DFT results

crystal; space group; theory; result
B2 TiIr; -; AM05; "volume of the unit cell 29.17 Å³; number of atoms in the cell 2; volume per atom 14.59 Å³"
monoclinic W₂NbCN₂; Pm; DFT-PBEsol; "volume of the unit cell 65.94 Å³; number of atoms in the cell 6"
tetragonal ZrRh₅In₄; P4/mmm; PET-OMAD-S (machine-learned potential); "volume of the unit cell 164.5 Å³; number of formula units Z 1; volume per atom 16.45 Å³"
tetragonal HfPd₂Pt; P4/mmm; DFT-PBEsol; "volume of the unit cell 62.36 Å³; number of formula units Z 1"
tetragonal MnPt₄; I4/mmm; PET-OMat-S (machine-learned potential); "volume of the unit cell (Z = 2) 152.0 Å³; volume per atom 15.20 Å³"
WSe3; P4/mbm; DFT-PBEsol; "volume of the unit cell 565.4 Å³; number of atoms in the cell 16"
tetragonal Ti₃Cu₂Pd; P4/mmm; DFT-r2SCAN; "volume of the unit cell 87.12 Å³; number of atoms in the cell 6"
W2CuRh; Pmm2; DFT-r2SCAN; "volume of the unit cell 56.84 Å³; number of formula units Z 1; volume per atom 14.21 Å³"
Li2Zn3H; P-3m1; DFT-r2SCAN; "volume of the unit cell 72.84 Å³; number of formula units Z 1"
Li2Mn5Si5O16; P1; r2SCAN+U; "volume of the unit cell 366.5 Å³; number of atoms in the cell 28"
trigonal TaWC₂; P-3m1; SevenNet-l3i5 (machine-learned potential); "volume of the unit cell (Z = 1) 45.51 Å³; volume per atom 11.38 Å³"
cubic BaSr₃Zr₄O₁₂; Im-3m; rigid-ion Morse (force field); volume of the unit cell (40 atoms) 579.3 Å³
hexagonal Ta₃Al; P6₃/mmc; DFT-r2SCAN; "volume of the unit cell (8 atoms) 140.5 Å³; volume per atom 17.56 Å³"
trigonal GaB₂PAs₂; P3m1; DFT (LDA); volume of the unit cell (Z = 1) 92.66 Å³
NiAs-type TiS; -; DFT-PBEsol; "volume of the unit cell 57.11 Å³; number of formula units Z 2"
Rb3MnGe2Br9; P-3m1; r2SCAN+U+rVV10; "volume of the unit cell (Z = 1) 477.8 Å³; volume per atom 31.85 Å³"